According to r2SCAN meta-GGA, TiNi on diamond(111) has a γ_int of 2.63 J m-2.
At the r2SCAN meta-GGA level, orthorhombic La6Al2Sn in Immm shows a number of electrons in occupied 5d states per La atom of 2.1, an occupied La 5d band center relative to the Fermi level of -1.14 eV, a number of electrons in occupied 4f states per La atom of 0.1, an occupied La 4f band center relative to the Fermi level of -0.79 eV, a number of electrons in occupied 3p states per Al atom of 2.1 and an occupied Al 3p band center relative to the Fermi level of -1.21 eV.
At the r2SCAN+rVV10 shifted to the HSE06 gap level, C13H14FNO2S2Si in P-1 shows a direct absorption edge (α = 1 μm⁻¹) of 3.93 eV, a calculated absorption onset relative to the band gap of 0.10 eV, a direct absorption edge (α = 10 μm⁻¹) of 3.98 eV, a direct optical absorption coefficient α at λ = 589 nm of 0.00 per μm and a limiting efficiency of a 0.5-micrometre-thick solar cell based on the direct absorption spectrum of 0.1 %.
At the r2SCAN meta-GGA level, LaFeCo2 in R-3m (remark: metallic, and in good metals electrons carry most of the heat) shows a B/G ratio of 4.07, a speed of sound (longitudinal) of 4.01 km s⁻¹, a shear-wave speed c_s of 1.72 km s⁻¹, an average sound speed v_avg of 1.95 km s⁻¹, a T_Debye of 220 K and a minimal lattice thermal conductivity (k_min) of 0.60 W/m·K.